We ran r²SCAN with HSE06 band edges on the point defect Cl_O in monoclinic AgCuO₂ [C2/m] (remark: further charges may be stable) and found that its zero-phonon transition energy for hole capture by the q = 0 defect is 0.55 eV, its E_rel (h⁺ capture at q = 0) is 0.09 eV, its emission peak energy for radiative hole capture in charge state 0 is 0.46 eV and its spectral width of the emission at room temperature (h⁺ capture, initial q = 0) is 0.16 eV. We ran r²SCAN+rVV10 with HSE06 band edges on the point defect V_S in stannite Ag₂CdSnS₄ and found that its zero-phonon transition energy for hole capture by the q = +1 defect is 0.73 eV, its E_rel (h⁺ capture at q = +1) is 0.23 eV, its average phonon energy for hole capture in charge state +1 is 21 meV, its lower bound on the electron–phonon coupling strength (Huang–Rhys S) for hole capture at defect charge +1 is 10.6, its ΔEb (classical, nonradiative hole capture, q = +1) is 0.27 eV and its emission peak energy for radiative hole capture in charge state +1 is 0.50 eV.